Q: What does HSEsol give for Cd31SiSe24S8 (space group No. 8)?
A: The magnetic moment is 0.00 μB/atom.

Q: What does r2SCAN+SOC give for n-type conduction in Sr2MgBiP (space group No. 36) (remark: The undoped crystal's own electrons and holes change the coefficient by 10 μV/K or more up to 10¹⁸ per cm³ at 900 K, and the second set's often at heavier doping and lower temperature too. Those values hang on the gap, and on giving electrons and holes the same relaxation time. r2SCAN usually makes a gap too narrow. HSE06 gives these bands a gap of 0.95 eV)?
A: The highest power factor over relaxation time (300 K) is 3.7 ×10¹⁰ W/(m K² s), the highest power factor over relaxation time (600 K) is 12 ×10¹⁰ W/(m K² s) and the highest power factor over relaxation time (900 K) is 22 ×10¹⁰ W/(m K² s).

Q: What does r2SCAN+rVV10 give for CaInSe2 (space group No. 123)?
A: The electrons per atom (filled shells, In 5s) is 1.4, the band centre from the Fermi level (filled shells, In 5s) is -4.76 eV, the electrons per atom (filled shells, In 5p) is 1.5, the electrons per atom (filled shells, Se 4p) is 4.9 and the band centre from the Fermi level (filled shells, Se 4p) is -3.39 eV.

Task: estimate the r2SCAN+SOC result for p-type transport in β-BeO.
Answer: Seebeck coefficient at 600 K (doping 1e+18 per cm³) 742 μV/K, Seebeck coefficient at 600 K (doping 1e+19 per cm³) 544 μV/K, Seebeck coefficient at 600 K (doping 1e+20 per cm³) 348 μV/K and Seebeck coefficient at 600 K (doping 1e+21 per cm³) 166 μV/K

Task: estimate the HSE06 result for CoFePt2 (space group No. 119) (remark: not the ground state; without LO-TO splitting).
Answer: highest zone-center phonon 225 cm-1

Q: What does r2SCAN+rVV10 give for KAu (space group No. 221) (remark: with spin-orbit coupling)?
A: The energy above competing phases is 66 meV/atom.

Q: What does r2SCAN shifted to the HSE06 gap give for Rb2EuP2O7 (space group No. 15)?
A: The computed onset above band gap is 1.47 eV, the onset of direct absorption at 10 per μm is 4.47 eV, the direct absorption at 589 nm is 0.00 per μm and the efficiency of an ideal solar cell 0.5 μm thick by direct absorption is 1.5 %.

Q: What does r2SCAN+SOC give for n-type conduction in Ba2(NO3)(OH)3 (space group No. 189) (remark: The electrons are so heavy that they may hop rather than move in bands, which the calculation assumes)?
A: The Seebeck coefficient at 300 K (doping 1e+18 per cm³) is -680 μV/K, the Seebeck coefficient at 300 K (doping 1e+19 per cm³) is -482 μV/K, the Seebeck coefficient at 300 K (doping 1e+20 per cm³) is -288 μV/K and the Seebeck coefficient at 300 K (doping 1e+21 per cm³) is -119 μV/K.